DFT results

At the MACE-MPA-0 (machine-learned potential) level, NiRuSi2 (P21) shows a unit cell volume (8 atoms) of 97.38 Å³ and a volume per atom of 12.17 Å³.
At the r²SCAN level, IrFe2 (C2/m) shows a volume of the unit cell of 154.4 Å³, a number of atoms in the cell of 12 and a volume per atom of 12.87 Å³.
According to PBEsol, GaZn3La4 (R-3m) has a cell volume V (hexagonal axes, Z = 3) of 604.5 Å³ and a volume per atom of 25.19 Å³.
According to PET-OMat-S (machine-learned potential), AgScSe2 (P-421m) has a volume of the conventional unit cell of 176.5 Å³ and a number of formula units Z of 2.
At the HSE06+D3 level, ZnTe (F-43m) shows a unit-cell volume of 220.6 Å³ and a number of formula units Z of 4.
At the r²SCAN level, Mg3Ni2Sn2 (R-3m) shows a cell volume (hexagonal axes, Z = 3) of 371.9 Å³.
At the LDA level, galenobismutite (Bi2PbS4) shows a unit cell volume of 663.6 Å³ and a number of formula units Z of 4.
According to PBE, Ag3TlTe2 (Ama2) has a unit-cell volume of 668.4 Å³ and a number of atoms in the cell of 24.
At the r²SCAN level, Ru2LaB2 (Fddd) shows a unit-cell volume (40 atoms) of 604.8 Å³.
According to r2SCAN+rVV10, Li2RbBr3 (Cc) has a cell volume V (Z = 4) of 697.0 Å³.
At the SevenNet-0 (machine-learned potential) level, ZnMgO2 (Pmmn) shows a unit cell volume of 79.32 Å³, a number of formula units Z of 2 and a volume per atom of 9.915 Å³.
According to PBEsol, zinc metaborate (C2/c) has a cell volume V of 224.7 Å³ and a number of atoms in the cell of 28.
At the MACE-MPA-0 (machine-learned potential) level, Bi2SbTe (R-3m) shows a unit cell volume (hexagonal axes) of 400.9 Å³ and a number of formula units Z of 3.
At the r2SCAN+SOC level, NbTa5C4 (P4/m) shows a conventional cell volume (10 atoms) of 120.3 Å³.
At the r²SCAN level, Na2RbAs (R-3m) shows a unit cell volume (hexagonal axes) of 370.6 Å³ and a number of atoms in the cell of 12.
At the r2SCAN+rVV10 level, Cu2Li5Ge2 (P-3m1) shows a unit-cell volume (9 atoms) of 120.1 Å³.
At the r2SCAN+rVV10 level, TcCs2O3F3 (Cmc21) shows a unit-cell volume of 648.7 Å³ and a number of formula units Z of 4.
According to r²SCAN, AgLaS (P4/nmm) has a cell volume V of 166.1 Å³ and a number of formula units Z of 2.
According to HSE12s, SnPbC3Si3 (Pm) has a unit cell volume (Z = 1) of 126.0 Å³ and a volume per atom of 15.75 Å³.
At the PET-OMat-S (machine-learned potential) level, GaBSb2 (P3m1) shows a unit cell volume of 95.31 Å³ and a number of atoms in the cell of 4.
According to PBEsol, Al6Ru3TiHf2 (Imm2) has a unit cell volume of 361.2 Å³ and a number of formula units Z of 2.
At the PET-OMat-S (machine-learned potential) level, SnMg2SiP4 (I-4) shows a unit-cell volume of 373.2 Å³ and a number of atoms in the cell of 16.
According to r²SCAN, Cu5Sc6Ge (Immm) has a unit-cell volume (Z = 2) of 414.0 Å³.
At the SevenNet-l3i5 (machine-learned potential) level, HfBa3O5 (I4/mcm) shows a unit-cell volume of 701.2 Å³ and a number of atoms in the cell of 36.